Compound  Space group  Theory  Remark  Result
Ag₂Cu₂TiTe₄  I4̄2m  HSE06  -  conventional cell volume 488.0 Å³; number of atoms in the cell 18; volume per atom 27.11 Å³
ScZn₃  P6₃/mmc  PBE  -  unit cell volume 133.1 Å³; number of atoms in the cell 8
ZrSnS2Se2  P3m1  LDA  -  volume of the conventional unit cell 136.3 Å³; number of formula units Z 1
Pt₂Ni₈Ga  C2/m  PET-OMat-S (machine-learned potential)  -  cell volume V 263.2 Å³; number of atoms in the cell 22; volume per atom 11.96 Å³
YO  P4/nmm  r2SCAN  -  cell volume 55.36 Å³; number of formula units Z 2
MnPd₄H  C222  r2SCAN  -  unit cell volume (Z = 4) 312.7 Å³; volume per atom 13.03 Å³
Ta₃Zr₃CN₂  P3m1  PET-OMAD-S (machine-learned potential)  -  volume of the unit cell 130.8 Å³; number of formula units Z 1
FeS  P6̄m2  PET-OMat-S (machine-learned potential)  not the ground state  unit-cell volume (2 atoms) 27.44 Å³
LaSiAsPH  Pca2₁  r2SCAN  -  unit-cell volume 394.0 Å³; number of atoms in the cell 20
Fe3Co4Ga  P4/mmm  HSE06  -  cell volume (Z = 1) 93.94 Å³
FeTi15O32  I-4m2  r²SCAN+U  -  unit-cell volume 1098 Å³; number of atoms in the cell 96
Ga₅N₄Sb  I4̄m2  r2SCAN  -  unit-cell volume (Z = 2) 289.0 Å³
WPS₅  C2/c  r2SCAN  -  cell volume V 607.2 Å³; number of formula units Z 4; volume per atom 21.69 Å³
Ba₃SrAg₄As₂Sb₂  Cm  MACE-MPA-0 (machine-learned potential)  -  unit cell volume 705.2 Å³; number of formula units Z 2
YbRu₂P₂  I4/mmm  r2SCAN  -  conventional cell volume (10 atoms) 155.6 Å³; volume per atom 15.56 Å³
TiTaNbMo₃  Cmm2  PET-OMat-S (machine-learned potential)  -  volume of the unit cell (Z = 2) 199.4 Å³